Calculated properties

Compound & Space group & System & Functional & Result \\
\hline
lanthanum nickel palladium nitride (La$_{4}$NiPdN$_{4}$) & Cmmm & - & r2SCAN meta-GGA & K$_{0}$ 118 GPa \\
ZrRuAl$_{3}$ intermetallic & Pm$\bar{3}$m & - & r2SCAN meta-GGA & Zr 4d PDOS at E$_{F}$ (states/eV/Zr atom) 0.65; Ru 4d PDOS at E$_{F}$ (states/eV/Ru atom) 0.75; Al 3p PDOS at E$_{F}$ (states/eV/Al atom) 0.15 \\
ScPtCuZn intermetallic & F$\bar{4}$3m & - & PET-OMat-S (machine-learned potential) & formation energy from the elements -0.62 eV per atom \\
Ba3Pt4Al4 & Cmcm & (001) surface, ending in half a plane of Ba over Pt & r2SCAN meta-GGA & mean tensile surface stress (τ$_{11}$ + τ$_{22}$)/2 -0.1 N/m \\
Y$_{6}$Mg$_{5}$In intermetallic & Cmmm & - & r2SCAN meta-GGA & V/N 27.4 Å³/atom \\
C$_{14}$H$_{12}$N$_{2}$O$_{8}$ & P$\bar{1}$ & - & HSE06 hybrid DFT & computed smallest valence-to-conduction band separation at the same k-point 3.39 eV; bandgap calculated with spin–orbit coupling (SOC) 3.39 eV \\
barium palladium copper phosphide (Ba$_{2}$PdCuP$_{2}$) & P$\bar{6}$m2 & - & r2SCAN meta-GGA & real part of the dielectric constant at a wavelength of 633 nm 5.5; imaginary part of the dielectric function at 633 nm 7.0 \\
Ba3Cu2Zn4 & P-6m2 & - & r2SCAN meta-GGA & mean Bader atomic volume of barium 29.5 Å³; mean Bader atomic volume of copper 24.7 Å³; mean Bader atomic volume of zinc 26.3 Å³ \\
VFeRuIr intermetallic & Pmmm & - & r²SCAN + SOC & MAE/V 1.77 MJ/m³; MCA energy 0.58 meV per magnetic atom \\
MoNi4Pt3 & I4/mmm & - & r2SCAN meta-GGA & lightness in the CIE L*a*b* color space 87; redness (a*) -1; b* 1; chroma C* 1 \\
Ti$_{5}$NbIn$_{4}$ intermetallic & P4/mmm & - & r2SCAN meta-GGA & magnetization 0.081 T; spin polarization at E$_{F}$ 22 % \\
CmMo2O7F & P2/c & - & r2SCAN meta-GGA & computed smallest valence-to-conduction band separation at the same k-point 2.57 eV \\